Calculated properties

We ran DFT (r2SCAN) on monoclinic V₄FeOsSi₂ [Pm] (spin polarization neglected) and found that its density is 8.50 g/cm³, its cohesive energy is 5.57 eV/atom and its states at Fermi level is 0.60 per eV per atom.
When hexagonal VZrC₂ [P6̄m2] is calculated with DFT-PBEsol, the density is 5.422 g/cm³, the mean distance to the nearest neighbour is 2.120 Å, the lattice constant a is 3.672 Å, the lattice constant c is 4.360 Å and the mean distance from the Zr site to its 5 nearest neighbours is 2.144 Å.